Simulation summary

compound & symmetry & functional & atomic volume [Å3/atom] \\
\hline
Au4 Tm1 & I4/m, No. 87 & r2SCAN & 18.6 \\
Al1 B1 Na2 O4 & I-4, No. 82 & PBEsol+D3 & 10.2 \\